Within PBEsol, Fr₂SnI₄ in I4/mmm is found to have a volume of the conventional unit cell (14 atoms) of 722.2 Å³ and a volume per atom of 51.59 Å³. GaMoO₄ in C2/m was studied in r²SCAN+D4, where its cell volume V equals 247.4 Å³ and its number of formula units Z equals 4. TaIn₂O₄ in Imma was studied in PBEsol, where its volume of the conventional unit cell (28 atoms) equals 436.8 Å³. In2Ga3NAs4 in R3m was studied in PBEsol, where its volume of the unit cell (hexagonal axes, Z = 3) equals 664.0 Å³ and its volume per atom equals 22.13 Å³. Within HSE06, Hf₂ZrO₆ in P2₁/c is found to have a cell volume (36 atoms) of 418.0 Å³. Within r2SCAN, AgCu₂AsTe₃S in Cm is found to have a volume of the conventional unit cell of 410.4 Å³, a number of formula units Z of 2 and a volume per atom of 25.65 Å³. Na₂PuCl₅ in Cmcm was studied in r²SCAN+U, where its conventional cell volume (Z = 4) equals 1004 Å³. Within PBE, MgCuSSe in Pmm2 is found to have a volume of the conventional unit cell of 88.39 Å³ and a number of atoms in the cell of 4. RhAg₂Zn₅ in I4/mmm was studied in PBEsol, where its unit-cell volume equals 227.8 Å³ and its number of formula units Z equals 2. Within rev-vdW-DF2, Ge3Sb2Se2Te4 in R3m is found to have a unit cell volume (hexagonal axes, Z = 3) of 926.6 Å³. Within PBEsol, HfNbMo₂C₄ in Pmm2 is found to have a unit cell volume (8 atoms) of 86.48 Å³ and a volume per atom of 10.81 Å³. Within PBEsol, CoPd₃Ge₂Si₂ in P4mm is found to have a unit-cell volume of 111.4 Å³ and a number of atoms in the cell of 8. Within PET-OMAD-S (machine-learned potential), B-tantalum pentoxide is found to have a unit cell volume of 334.9 Å³, a number of atoms in the cell of 28 and a volume per atom of 11.96 Å³. Within r2SCAN, YAl₂InN₄ in P2/m is found to have a volume of the unit cell of 87.17 Å³, a number of atoms in the cell of 8 and a volume per atom of 10.90 Å³. Within PBEsol, barium aluminate in Ama2 is found to have a unit cell volume (Z = 4) of 411.5 Å³ and a volume per atom of 14.70 Å³. Bi₄Sb₄S₆Te₃Se₃ in Pm was studied in PBE+D3, where its cell volume equals 562.8 Å³ and its number of atoms in the cell equals 20. Within r²SCAN+rVV10, LiYPtSn in F-43m is found to have a unit cell volume (16 atoms) of 297.8 Å³. Within optB86b-vdW, Zr2TiAu in P4/mmm is found to have a cell volume V (Z = 1) of 78.76 Å³. Al₃Ni₄ in I4/mmm was studied in PBEsol, where its cell volume equals 166.1 Å³, its number of formula units Z equals 2 and its volume per atom equals 11.86 Å³. Within PET-MAD-S 1.6 (machine-learned potential), rock-salt scandium monosulfide in Fm3̄m is found to have a unit-cell volume (Z = 4) of 141.6 Å³ and a volume per atom of 17.70 Å³. Within r2SCAN, AuGa in P6₃/mmc is found to have a cell volume V of 74.80 Å³ and a number of atoms in the cell of 4. Sn₃C₅ in P4̄3m was studied in PBEsol, where its volume of the conventional unit cell equals 102.3 Å³ and its number of formula units Z equals 1. Within PBEsol, SnGeSiN₄ in Pm is found to have a unit-cell volume of 176.6 Å³ and a number of formula units Z of 2. Within r²SCAN+U, KTi₂F₇ in Amm2 is found to have a volume of the conventional unit cell of 245.6 Å³ and a number of formula units Z of 2. HfZr2C3 in Immm was studied in r2SCAN, where its unit cell volume equals 154.6 Å³, its number of formula units Z equals 2 and its volume per atom equals 12.88 Å³. Within r²SCAN+SOC, TiCu₂Sb in P4/mmm is found to have a volume of the conventional unit cell of 61.25 Å³ and a number of formula units Z of 1. Within HSE06, Zr₃SnO₈ in Pmmm is found to have a unit cell volume (Z = 1) of 151.1 Å³ and a volume per atom of 12.59 Å³. LaPdGe in I4₁md was studied in r²SCAN+rVV10, where its unit-cell volume equals 274.6 Å³ and its number of formula units Z equals 4. CsBe4As3 in P4/mmm was studied in r2SCAN, where its cell volume V equals 151.2 Å³ and its number of atoms in the cell equals 8. NaU₂N₃ in P6₃/mmc was studied in r2SCAN, where its unit cell volume equals 181.9 Å³ and its number of formula units Z equals 2. Ti₈MoIr in P4/n was studied in r2SCAN, where its unit cell volume equals 328.2 Å³ and its number of atoms in the cell equals 20. Within PBE, Y₂Mn₂In in P4/mbm is found to have a cell volume (10 atoms) of 220.3 Å³.